r2SCAN+rVV10 predicts that TiLu2O5 (#15) has a calculated VBM–CBM gap of 3.32 eV.
r2SCAN+rVV10 gives cubic IrSb3(110) covered by cubic LaSn3(110) a shortest nearest-neighbor distance across the interface of 2.79 Å.
DFT (r2SCAN) predicts that AlCr3 (#223) (at the lattice parameters of Cr3Si) has a frequency of the lowest Γ-point optical mode (negative values denote imaginary frequencies) of 193.9 cm⁻¹.
r2SCAN+rVV10 gives BiCdSb (#5) a D(EF) of 0.10 per eV per atom.
r2SCAN+U gives CoCuLaBaO5 (#99) a Vzz(Co) of 17.7 ×10²¹ V/m², an EFG asymmetry parameter η at the Co site of 0.00, a Co quadrupolar coupling constant CQ (absolute value) of 179 MHz and a max. NQR freq. (Co) of 38.5 MHz.
DFT (r2SCAN) predicts that AlAg2BaF8 (#2) has an asymptotic Curie temperature of 307 K.
r2SCAN with HSE06 band edges gives V_Sb in IrSbTe (#198) (growth conditions giving the lowest defect formation energy) (remark: further charges may be stable) an energy of formation for net charge +1 with the electron chemical potential at the VBM of 2.67 eV, an energy of formation for net charge 0 with the electron chemical potential at the VBM of 3.29 eV and an energy of formation for net charge -1 with the electron chemical potential at the VBM of 4.32 eV.
DFT (r2SCAN) gives ordered Zr2Si0.75Ge0.25 (#89) a formation energy of -0.83 eV per atom.
DFT (r2SCAN) predicts that a (001)-oriented surface of AgNaF4 (#140) (top layer half a layer of Na, then 2 F) has a calculated Eg(surface) of 1.84 eV.
r2SCAN+rVV10 with HSE06 band edges gives Rb vacancy in Rb2AgNbS4 (Fddd) (remark: further charges may be stable) an unpaired electron count at charge 0 of 1 and an unpaired electron count at charge -1 of 0.00.
r2SCAN+rVV10 predicts that BiSnLa4N (#63) has a La 5d orbital occupancy per atom of 1.9, a centre of gravity of the occupied La 5d states with respect to the Fermi energy of -2.17 eV, a La 4f orbital occupancy per atom of 0.2, a centre of gravity of the occupied La 4f states with respect to the Fermi energy of -2.03 eV, a Sn 5s orbital occupancy per atom of 1.4 and a centre of gravity of the occupied Sn 5s states with respect to the Fermi energy of -7.04 eV.
DFT (r2SCAN) predicts that AlNi8B2 (#12) has a L* value of 81, a CIELAB red-green coordinate a* of 0.00, a b* (CIELAB color) of 6 and a CIELAB chroma of 6.
DFT (r2SCAN) gives ZnLiAsS4 (#82) an electron density-of-states effective mass of 1.2 m_0, an effective conduction band density of states (300 K) of 3.2e+19 per cm³, an energy of the next conduction band above the lowest one of 1.70 eV, a hole effective mass of 1.3 m_0, a valence-band density-of-states effective mass of 2.0 m_0 and a 300 K effective density of valence-band states NV of 7.1e+19 per cm³.
DFT (r2SCAN) predicts that PdNi5P2 (#71) has a Bader volume averaged over Ni sites of 10.4 Å³, a Bader volume averaged over Pd sites of 16.2 Å³ and a Bader volume averaged over P sites of 12.4 Å³.
DFT (r2SCAN) predicts that Cm3Ta2N6 (#139) has a formation energy per atom including spin-orbit coupling of -1.478 eV per atom and a density of states at the Fermi energy including spin-orbit interaction of 0.11 per eV per atom.
r2SCAN+U gives Ni2MgF6 (#162) (T = 300 K) a median mean free path of heat carriers of 23 nm, a median group speed of heat-conducting phonon modes of 2.9 km s⁻¹ and a median lifetime of heat-carrying phonons of 6.8 ps.
r2SCAN+rVV10 gives Sc3InN2 (P63/mmc) an elongation of the equilibrium crystal habit of 1.27, a Wulff shape flatness of 1, a Wulff area ratio A_{hkl}/A_total for the dominant form of 41 %, a Wulff-averaged surface energy of 1.72 J m⁻², a 5 nm particle formation energy of -1.482 eV per atom and an equilibrium morphology sphericity of 0.93.
MACE-MPA-0 (machine-learned potential) predicts that Cu4RhNb (#216) has a frequency of the lowest Γ-point optical mode (negative values denote imaginary frequencies) of 92.73 cm⁻¹.
r2SCAN+rVV10 gives Mo6CuTe6 (#5) a Cu 3d partial density of states at the Fermi level per eV per Cu atom of 0.22, a Mo 4d partial density of states at the Fermi level per eV per Mo atom of 0.29, a Te 5s partial density of states at the Fermi level per eV per Te atom of 0.004 and a Te 5p partial density of states at the Fermi level per eV per Te atom of 0.32.
r2SCAN+rVV10 predicts that Ag3Br5 (P-1) has a formation energy of -0.28 eV per atom.
DFT (r2SCAN) predicts that Ca2LaSiN (P4/mmm) has an optical absorption per unit volume of a small spherical particle in water between 400 and 700 nm of 11 μm²/μm³ and an optical absorption per unit volume of a small spherical particle in water between 700 and 1350 nm of 4.6 μm²/μm³.
DFT (r2SCAN) predicts that CrTiGe (#139) has a Vzz(Ti) of -1.63 ×10²¹ V/m², an EFG asymmetry parameter η at the Ti site of 0.00, a Ti quadrupolar coupling constant CQ (absolute value) of 9.74 MHz, a max. NQR freq. (Ti) of 2.09 MHz, a Vzz(Cr) of -1.04 ×10²¹ V/m² and an EFG asymmetry parameter η at the Cr site of 0.13.
DFT (r2SCAN) predicts that PtNi2 (#63) has an optical absorption per unit volume of a small spherical particle in water between 400 and 700 nm of 13 μm²/μm³ and an optical absorption per unit volume of a small spherical particle in water between 700 and 1350 nm of 3.3 μm²/μm³.
r2SCAN+rVV10, against HSE06's band edges gives Si_P in Al7P5Se3 (#156) an EC − ED of 1.82 eV, a depth of the impurity acceptor level above the top of the valence band of 1.91 eV and an energy separation between the deepest defect level and the nearest band edge of 0.74 eV.